First-principles data

Compound  Symmetry  Functional  Result
B2 CuZn  -  CHGNet 0.3.0 (machine-learned potential)  volume of the unit cell 25.90 Å³; number of formula units Z 1
Ta2SiGe  P2/m, No. 10  PET-OMAD-S (machine-learned potential)  unit cell volume 63.82 Å³; number of formula units Z 1; volume per atom 15.96 Å³
LaPI  C2/m, No. 12  r²SCAN+rVV10  unit-cell volume (Z = 4) 407.2 Å³; volume per atom 33.93 Å³
LiAcPb2Se4  I4/mmm, No. 139  r²SCAN  conventional cell volume 465.7 Å³; number of formula units Z 2; volume per atom 29.11 Å³
Li3BaAlTe4  I222, No. 23  HSEsol  volume of the unit cell (Z = 2) 503.6 Å³
Ta5Pt  P2/m, No. 10  HSE06  cell volume V 104.4 Å³; number of atoms in the cell 6; volume per atom 17.39 Å³
rock-salt PbSe  Fm-3m  r²SCAN  unit cell volume (Z = 4) 235.8 Å³; volume per atom 29.48 Å³
SrNiRhP2  I-4m2, No. 119  r²SCAN  unit-cell volume 178.1 Å³; number of formula units Z 2
LuAlF6  Fm-3m, No. 225  GGA-PBEsol  volume of the unit cell (Z = 4) 491.1 Å³
AsTe2  P21, No. 4  rVV10  unit-cell volume 376.4 Å³; number of formula units Z 4
HoIBr2  C2/m, No. 12  r²SCAN+rVV10  cell volume V 587.8 Å³; number of atoms in the cell 16; volume per atom 36.74 Å³
Co2Ni2PdAs  Cmcm, No. 63  r²SCAN  unit-cell volume 295.0 Å³; number of formula units Z 4
PX-phase lead titanate  -  r²SCAN  cell volume (40 atoms) 589.3 Å³
Li2Ca6Zn  Fmmm, No. 69  r²SCAN  cell volume V 1206 Å³; number of formula units Z 4; volume per atom 33.50 Å³
Tl2Pb2CuO6  I4/mmm, No. 139  r²SCAN  volume of the unit cell (22 atoms) 328.4 Å³
InBAl3Sb5  Imm2, No. 44  r²SCAN+SOC  cell volume V (20 atoms) 562.4 Å³